## Se (Pm-3m)
DFT (PBEsol) results
volume of the conventional unit cell: 21.64 Å³
number of atoms in the cell: 1